First-principles data

NbCoNi2Al4 (space group P4/mmm) | PBEsol+DMFT | electronic specific-heat coefficient γ: 21.792 mJ/(mol K²)
cubic TaNbCr4 (space group F-43m) | PBEsol+DMFT | electronic specific-heat coefficient γ: 19.770 mJ/(mol K²)
triclinic V2MoTe6 (space group P-1) | PBEsol+DMFT | electronic specific-heat coefficient γ: 32.778 mJ/(mol K²)
trigonal In6Rh2Pt (space group P-3m1) | PBEsol+DMFT | electronic specific-heat coefficient γ: 11.106 mJ/(mol K²)
rhombohedral IrCo4Ni2 (space group R3m), (0001) biaxial strain, ε = -1% | PBEsol+DMFT | electronic specific-heat coefficient γ: 110.04 mJ/(mol K²)
Hf2CrSi2 (space group P4/mbm) | PBEsol+DMFT | electronic specific-heat coefficient γ: 7.445 mJ/(mol K²)
CrB-type vanadium monoboride (VB) (space group Cmcm), (100) biaxial strain, ε = +1.2% | PBEsol+DMFT | electronic specific-heat coefficient γ: 1.828 mJ/(mol K²)
tetragonal BaRuIrAs2(100) slab (space group I-4m2), t_film = 8.2 Å | PBEsol+DMFT | electronic specific-heat coefficient γ: 9.350 mJ/(mol K²)
trigonal HfZrCo4 (space group P-3m1) | PBEsol+DMFT | electronic specific-heat coefficient γ: 43.872 mJ/(mol K²)
orthorhombic Fe5Sn2Si (space group Cmmm) | PBEsol+DMFT (remark: not the ground state) | electronic specific-heat coefficient γ: 64.120 mJ/(mol K²)
tetragonal W6CoMn2Ni3 (space group P4mm) | PBEsol+DMFT | electronic specific-heat coefficient γ: 69.02 mJ/(mol K²)
monoclinic TiSnS4 (space group P2_1/c) | PBEsol+DMFT | electronic specific-heat coefficient γ: 2.670 mJ/(mol K²)
L12 triiron aluminide (Fe3Al) (space group Pm-3m) | PBEsol+DMFT | electronic specific-heat coefficient γ: 115.76 mJ/(mol K²)
tetragonal RuPt (space group P4/mmm) | PBEsol+DMFT | electronic specific-heat coefficient γ: 7.636 mJ/(mol K²)
hexagonal HfMoC2 (space group P6_3/mmc) | PBEsol+DMFT | electronic specific-heat coefficient γ: 0.288 mJ/(mol K²)
tetragonal ScNbSi(100) slab (space group P4/nmm), t_film = 3.8 Å | PBEsol+DMFT | electronic specific-heat coefficient γ: 6.990 mJ/(mol K²)